Simulation summary

Task: estimate the r2SCAN+rVV10 with HSE06 band edges result for Pmn21 WTe2(001) on I41/amd GdVO4(100) (remark: this method failed a lab check: a barrier's change between two metals on one substrate; 4f levels left out).
Answer: electron barrier 0.86 eV and hole barrier 3.60 eV